{"compound": "Hf2Zr3TiC2N4", "space_group": "Amm2", "method": "PET-OMat-S (machine-learned potential)", "unit cell volume [Å³]": 286.3, "number of formula units Z": 2}
{"compound": "antifluorite Li2Se", "space_group": "Fm-3m", "method": "GGA-PBEsol", "unit cell volume (12 atoms) [Å³]": 213.6}
{"compound": "cesium tin selenide Cs2Sn4Se9", "space_group": "C2", "method": "r²SCAN", "unit cell volume (Z = 2) [Å³]": 1037}
{"compound": "GeHfO4", "space_group": "P21", "method": "SevenNet-0 (machine-learned potential)", "unit cell volume (12 atoms) [Å³]": 307.5}
{"compound": "Ga4InN4Sb", "space_group": "Cm", "method": "GGA-PBEsol", "unit cell volume (Z = 2) [Å³]": 292.4, "volume per atom [Å³]": 14.62}
{"compound": "niobium carbide Nb5C6", "space_group": "P63/mcm", "method": "DFT-LDA", "unit cell volume [Å³]": 254.7, "number of atoms in the cell": 22}
{"compound": "Ta4WMo intermetallic", "space_group": "P4/mmm", "method": "r²SCAN", "unit cell volume [Å³]": 103.1, "number of formula units Z": 1, "volume per atom [Å³]": 17.18}
{"compound": "barium strontium ruthenium oxide BaSr2Ru3O9", "space_group": "P4/mmm", "method": "GGA-PBE", "unit cell volume [Å³]": 190.8, "number of atoms in the cell": 15}
{"compound": "MgSrBaB2S6", "space_group": "Cm", "method": "PET-MAD-S 1.6 (machine-learned potential)", "unit cell volume (Z = 2) [Å³]": 481.2}
{"compound": "In5B3As5Sb3", "space_group": "R3m", "method": "r²SCAN", "unit cell volume (hexagonal axes) [Å³]": 1209, "number of formula units Z": 3, "volume per atom [Å³]": 25.19}
{"compound": "barium lutetium sulfide Ba2Lu6S11", "space_group": "C2/m", "method": "r²SCAN+rVV10", "unit cell volume (38 atoms) [Å³]": 919.6}
{"compound": "ZrVBi intermetallic", "space_group": "I4/mmm", "method": "r²SCAN", "unit cell volume [Å³]": 262.0, "number of atoms in the cell": 12}
{"compound": "BiTlNa2I3Br3", "space_group": "P1", "method": "PET-OMat-S (machine-learned potential)", "unit cell volume (10 atoms) [Å³]": 399.4}
{"compound": "PbV2O6", "space_group": "C2/m", "method": "HSE", "unit cell volume [Å³]": 297.6, "number of atoms in the cell": 18, "volume per atom [Å³]": 16.53}
{"compound": "MgB2Cl8", "space_group": "P-3m1", "method": "SevenNet-0+D3(BJ) (machine-learned potential)", "unit cell volume [Å³]": 271.2, "number of atoms in the cell": 11}
{"compound": "calcium scandium gallium selenide Ca2ScGaSe5", "space_group": "Cmc21", "method": "r²SCAN", "unit cell volume (Z = 4) [Å³]": 870.1}
{"compound": "PdS2F", "space_group": "C2221", "method": "r²SCAN", "unit cell volume [Å³]": 264.2, "number of atoms in the cell": 16, "volume per atom [Å³]": 16.51}
{"compound": "MgNbRu2", "space_group": "P4/mmm", "method": "r²SCAN", "unit cell volume [Å³]": 61.44, "number of atoms in the cell": 4}
{"compound": "SnSiS4", "space_group": "C2", "method": "GGA-PBEsol", "unit cell volume [Å³]": 639.7, "number of atoms in the cell": 24}
{"compound": "C17H6F4I2N2O", "space_group": "P-1", "method": "r²SCAN+rVV10", "unit cell volume [Å³]": 804.5, "number of atoms in the cell": 64}
{"compound": "thorium sulfide Th2S3", "space_group": "Pnma", "method": "BLYP", "unit cell volume (20 atoms) [Å³]": 497.4, "volume per atom [Å³]": 24.87}
{"compound": "Mg6Cd6Sn12BiP23", "space_group": "P1", "method": "HSEsol", "unit cell volume (Z = 1) [Å³]": 1199}
{"compound": "VSi2O6", "space_group": "C2/m", "method": "r²SCAN+rVV10", "unit cell volume [Å³]": 433.8, "number of atoms in the cell": 36}
{"compound": "Zn2Si2BiAs3", "space_group": "C2", "method": "HSE", "unit cell volume (16 atoms) [Å³]": 377.8}
{"compound": "Ni2CoHf2MgSb2As", "space_group": "P3m1", "method": "r²SCAN", "unit cell volume (9 atoms) [Å³]": 159.4}
{"compound": "manganese scandium thorium oxide MnScThO5", "space_group": "P-1", "method": "r²SCAN+U", "unit cell volume [Å³]": 393.0, "number of atoms in the cell": 32}
{"compound": "RaBe2AsP", "space_group": "Cmcm", "method": "HSE", "unit cell volume [Å³]": 391.2, "number of atoms in the cell": 20}
{"compound": "PbZrSrBaO6", "space_group": "Pmm2", "method": "SevenNet-0 (machine-learned potential)", "unit cell volume (10 atoms) [Å³]": 156.6}
{"compound": "Ti2W2AgCu5", "space_group": "P4mm", "method": "GGA-PBEsol", "unit cell volume (10 atoms) [Å³]": 139.0}
{"compound": "B2NAs", "space_group": "Cm", "method": "GFN1-xTB (tight binding)", "unit cell volume [Å³]": 84.22, "number of formula units Z": 2}
{"compound": "Ta3Ni intermetallic", "space_group": "Pm-3m", "method": "MACE-MPA-0 (machine-learned potential)", "unit cell volume [Å³]": 63.47, "number of formula units Z": 1}
{"compound": "C8N4H24BrCl", "space_group": "P21", "method": "MACE-MPA-0 (machine-learned potential)", "unit cell volume [Å³]": 778.3, "number of atoms in the cell": 76, "volume per atom [Å³]": 10.24}